DFT results

Task: estimate the r²SCAN result for wolframite-type GaTaO$_4$ (space group P2/c).
Answer: unit cell volume (Z = 2) 127.2 Å³

Task: estimate the r2SCAN+D3 result for bischofite (MgCl$_2$·6H$_2$O).
Answer: cell volume 405.3 Å³ and number of atoms in the cell 42

Task: estimate the r²SCAN result for Nb2Co2Ga (space group Immm).
Answer: unit-cell volume 141.6 Å³, number of atoms in the cell 10 and volume per atom 14.16 Å³

Q: What does r2SCAN+rVV10 give for orthorhombic Cu$_4$WSe$_5$ (space group C222$_1$)?
A: The unit cell volume is 847.6 Å³, the number of atoms in the cell is 40 and the volume per atom is 21.19 Å³.

Q: What does PBE give for HfSi3O8 (space group P2/m)?
A: The conventional cell volume (12 atoms) is 110.2 Å³.

Task: estimate the HSE06+D3 result for tetragonal YBi$_2$O$_4$F (space group P4/mmm).
Answer: conventional cell volume (Z = 1) 119.4 Å³

Task: estimate the r²SCAN result for cubic Mn$_2$WAl (space group Fm$\bar{3}$m).
Answer: volume of the unit cell 228.2 Å³, number of atoms in the cell 16 and volume per atom 14.26 Å³

Q: What does r2SCAN+rVV10 give for monoclinic Na$_2$ZrS$_3$ (space group C2/m)?
A: The volume of the conventional unit cell is 496.6 Å³ and the number of atoms in the cell is 24.

Task: estimate the PET-OMAD-S (machine-learned potential) result for orthorhombic RuW$_3$O$_8$ (space group Immm).
Answer: volume of the conventional unit cell (24 atoms) 262.0 Å³

Q: What does LDA give for trigonal NbPt$_2$SSe$_5$ (space group P3m1)?
A: The cell volume V (9 atoms) is 178.8 Å³.

Q: What does r²SCAN give for B1 HfC?
A: The volume of the conventional unit cell is 99.92 Å³, the number of formula units Z is 4 and the volume per atom is 12.49 Å³.

Q: What does r2SCAN+D4 give for As4S4 (space group I-42m)?
A: The unit cell volume (16 atoms) is 426.2 Å³.

Q: What does r²SCAN give for cubic LaMgCd$_2$ (space group Fm$\bar{3}$m)?
A: The volume of the unit cell is 408.8 Å³ and the number of atoms in the cell is 16.

Task: estimate the r²SCAN result for hexagonal Sc$_4$C$_2$SbTe (space group P$\bar{6}$m2).
Answer: unit cell volume 145.0 Å³ and number of formula units Z 1

Q: What does r2SCAN+rVV10 give for CrVO4-type TiPO$_4$ (space group Cmcm)?
A: The unit cell volume is 263.3 Å³ and the number of formula units Z is 4.

Task: estimate the r²SCAN result for cubic TaCo$_6$Be (space group Fm$\bar{3}$m).
Answer: unit cell volume 361.6 Å³ and number of formula units Z 4